{"compound": "a-Hf₀.₉Al₀.₁O₀.₈₇₆N₀.₇₁₆", "method": "r2SCAN+rVV10", "remark": "a learned potential made the glass; this method failed its lab check; its conductivities tend to be low", "Allen-Feldman thermal conductivity at 600 K [W/m·K]": 0.938}
{"compound": "amorphous As28Ge28Te23Se21", "method": "r2SCAN with HSE06's shift", "remark": "a learned potential made the glass", "n(1550 nm)": 3.662}
{"compound": "LiMgIrCl₆", "space_group": "P3̄1c, no. 163", "method": "r2SCAN meta-GGA", "calculated spin-orbit-corrected direct band-gap energy [eV]": 2.38}
{"compound": "Li2SnI6", "space_group": "P-31m", "method": "r2SCAN+rVV10", "valence-band separation E_v1 − E_v2 [eV]": 0.00}
{"compound": "K3AsSe3", "space_group": "P213", "method": "r2SCAN+rVV10", "energy above the ground-state hull [meV per atom]": 0.0, "cohesive energy (E_coh) [eV atom⁻¹]": 3.06, "volumetric mass density [g/cm^3]": 3.19}
{"compound": "C₁₂H₁₈N₄Se₂", "space_group": "C2/c, no. 15", "method": "r2SCAN + spin-orbit coupling", "energy separation of the spin-split valence bands [meV]": 0.00, "valence-band spin-splitting coefficient α [eV Å]": 0.00, "spin splitting of the conduction band [meV]": 0.00, "SOC-induced spin-splitting parameter α (conduction band) [eV Å]": 0.00}
{"compound": "LiYP₄O₁₂", "space_group": "C2/c, no. 15", "method": "r2SCAN meta-GGA", "strongest IR peak position [cm⁻¹]": 1037, "IR intensity of the most intense mode [km/mol]": 2807, "total infrared absorption intensity [km/mol]": 13488, "frequency of the highest polar LO mode [cm⁻¹]": 1338}
{"compound": "AgBiSnS₄", "space_group": "Imma, no. 74", "method": "r2SCAN and r2SCAN+rVV10", "ion-clamped dielectric constant": 8.82, "ε_0 − ε_∞": 12.9, "refractive index (RI)": 2.97, "optical anisotropy Δn": 0.147, "sub-bandgap reflectance": 0.246, "electronic part of the polarisability (α_el) [Å³ per formula unit]": 29.3}
{"compound": "Ba₂Ca(BO₃)₂", "space_group": "C2/m, no. 12", "method": "r2SCAN meta-GGA", "heat of formation [eV atom⁻¹]": -3.10}
{"compound": "Ge/AlGaAs (Al fraction 0.375), coherently strained to (110)-oriented GaAs", "method": "HSE06 + spin-orbit coupling", "barrier height for holes going from Ge to Al₀.₃₇₅Ga₀.₆₂₅As [eV]": 0.841, "calculated band gap of Ge [eV]": 0.711, "calculated band gap of Al₀.₃₇₅Ga₀.₆₂₅As [eV]": 1.81}
{"compound": "Tl₂MgNiAl₁₀F₃₆", "space_group": "P3m1, no. 156", "method": "r2SCAN meta-GGA", "phonon mean free path at 50% cumulative lattice thermal conductivity at 300 K (BTE, r2SCAN) [nm]": 4.6, "τ_4ph⁻¹/τ_tot⁻¹ for heat-carrying modes (r2SCAN-BTE, T = 300 K) [%]": 11.0}
{"compound": "Cu₂ZnSiSe₃S", "space_group": "Cm, no. 8", "method": "r2SCAN meta-GGA", "highest principal lattice thermal conductivity (LTC) at 300 K from an r2SCAN phonon BTE calculation [W/m·K]": 5.40}
{"compound": "Nb6SbTe", "space_group": "Pm-3", "system": "(110) surface, ending in half a plane of SbTe over 2 Nb", "method": "r2SCAN meta-GGA", "outward relaxation of surface Sb atoms relative to the slab center [angstrom]": -0.07, "outward relaxation of surface Te atoms relative to the slab center [angstrom]": -0.04}
{"compound": "Se", "space_group": "R3̄, no. 148", "method": "r2SCAN+D3(BJ)", "lowest zone-center optical phonon frequency (negative if imaginary) [cm⁻¹]": 73.04, "mean κ_lat (T = 300 K) [W/m·K]": 0.945, "mean κ_lat of the monoisotopic crystal at T = 300 K [W/m·K]": 0.962, "measured": "Se (hexagonal, P3121): thermal conductivity 2.04 W/(m K) (298 K)"}
{"compound": "RbTaTeO6", "space_group": "P-31c", "method": "r2SCAN meta-GGA", "magnitude of the Ta quadrupole coupling constant [MHz]": 913, "highest Ta NQR frequency [MHz]": 196, "main component V_zz of the EFG tensor at Te [×10²¹ V/m²]": -0.079, "electric field gradient asymmetry η at the tellurium nucleus": 0.00, "main component V_zz of the EFG tensor at O [×10²¹ V/m²]": 9.33, "electric field gradient asymmetry η at the oxygen nucleus": 0.15}
{"compound": "cubic perovskite KMnCl₃", "system": "-3% biaxial strain in the (111) plane", "method": "PBEsol+DMFT", "max. long-lived d moment (PM state) [μB]": 4.841, "maximum short-time (τ = 0) d-shell moment [μB]": 4.857}